When rhombohedral NiTiO3(0001)/zinc-blende ZnTe(111)B is calculated with r2SCAN+rVV10 with HSE06 band edges, the Ev(NiTiO3) - Ev(ZnTe) is -1.83 eV and the Ec(NiTiO3) - Ec(ZnTe) is 0.30 eV.
When La2Cr2Si2N [C2/m, monoclinic] is calculated with r2SCAN, the magnitude of the N quadrupole coupling constant is 0.272 MHz and the highest-frequency N NQR line is 0.244 MHz.
When MAX-phase Ti2GaN is calculated with r2SCAN+rVV10, the principal plasma energy ratio ħω_p,mid/ħω_p,max is 1, the planar-surface αs is 45 %, the visible light transmittance of a film 10 nm thick is 19 %, the −Re(ε)/Im(ε) at a wavelength of 633 nm is 0.00, the optical reflectivity at a wavelength of 633 nm is 50 % and the ΔR between polarizations at 633 nm is 6 points.
When Sr2ZnMoO6 [C2/m, monoclinic] is calculated with r2SCAN, the magnitude of the Zn quadrupole coupling constant is 1.37 MHz, the highest-frequency Zn NQR line is 0.398 MHz, the EFG tensor eigenvalue Vzz for Mo is 1.03 ×10²¹ V/m², the electric field gradient asymmetry η at the molybdenum nucleus is 0.38, the magnitude of the Mo quadrupole coupling constant is 0.547 MHz and the highest-frequency Mo NQR line is 0.160 MHz.